Simulation summary

[vdW-DF] orthorhombic SnAl2 in Pnnm (remark: doubtful: it relaxed to a cell whose proportions differ from the given one's by over 8%): cell volume V (6 atoms) = 157.2 Å³
[r2SCAN+rVV10] rhombohedral Li3Sr8Cu2Si4I2Cl3 in R-3m: cell volume V (hexagonal axes) = 1769 Å³, number of atoms in the cell = 66
[DFT-r2SCAN] cubic Ca3SiO in Pm-3m: cell volume = 103.6 Å³, number of atoms in the cell = 5
[DFT-r2SCAN] tetragonal RbV2HS2 in P4/mmm: unit cell volume = 109.0 Å³, number of atoms in the cell = 6
[DFT-PBEsol] fcc Ir in Fm-3m: volume of the conventional unit cell (4 atoms) = 56.16 Å³
[DFT-r2SCAN] tetragonal MgZr2Ga in P4/mmm: cell volume = 79.84 Å³, number of atoms in the cell = 4
[TM] tetragonal CaInN in P4/nmm: conventional cell volume = 108.1 Å³, number of atoms in the cell = 6
[DFT-r2SCAN] cubic NaSrPd4 in F-43m: unit cell volume = 455.8 Å³, number of atoms in the cell = 24
[DFT-r2SCAN] tetragonal InAl4N3As2 in I-4m2: cell volume = 302.8 Å³, number of formula units Z = 2
[PET-OMat-S (machine-learned potential)] orthorhombic CoNiRu in Imm2: conventional cell volume = 69.68 Å³, number of formula units Z = 2, volume per atom = 11.61 Å³
[DFT (LDA)] hexagonal Sc3CuAl3Ge2 in P-62m: volume of the unit cell = 146.4 Å³, number of atoms in the cell = 9
[DFT-r2SCAN] cubic BaPdGe in P213: volume of the unit cell (Z = 4) = 315.2 Å³
[r2SCAN50] rhombohedral CsErS2 in R-3m: unit-cell volume (hexagonal axes) = 341.8 Å³, number of formula units Z = 3
[DFT (LDA)] rock-salt yttrium monosulfide in Fm-3m: unit cell volume (8 atoms) = 158.3 Å³
[DFT-PBE] gallium(III) nitride: unit cell volume (Z = 2) = 47.06 Å³
[DFT-PBEsol] monoclinic Cd2TeS in Cm: volume of the unit cell (24 atoms) = 699.3 Å³